Simulation summary

| Formula | Symmetry | Theory | Result |
|---|---|---|---|
| Rb3VOF5 | I4mm | r²SCAN+U | site moments (V) 0.74 μB; site moments (O) -0.10 μB |
| PuAm2O6 | P-3m1 | r²SCAN+U | site moments (Pu) 3.63 μB; site moments (Am) 4.89 μB |
| Cu2GaF6 | Pnnm | r²SCAN+U | site moments (Cu) 0.43 μB |
| Ag6MnCl12 | R-3 | r²SCAN+U+rVV10 | site moments (Ag) -0.24 μB; site moments (Mn) 4.13 μB |
| BaCr(PO4)2 | C2/m | r²SCAN+U | site moments (Cr) 1.78 μB |
| MnAlCr2Se6 | R3 | r2SCAN | site moments (Mn) 3.97 μB; site moments (Al) 0.05 μB |
| Ti4WAl3 | P4/mmm | r2SCAN | site moments (Ti) 0.11 μB |
| NiRh5Ir6 | Immm | r2SCAN | site moments (Ni) 0.71 μB |
| Co2PS3 | P21 | r2SCAN | site moments (P) -0.04 μB |
| U3PuN4 | Cmmm | r2SCAN | site moments (Pu) 4.33 μB |
| MnNpSe4 | P2/m | r²SCAN+rVV10 | site moments (Mn) 3.48 μB; site moments (Np) 3.02 μB |
| Co13Ir2 | P-1 | r2SCAN | site moments (Ir) 0.78 μB |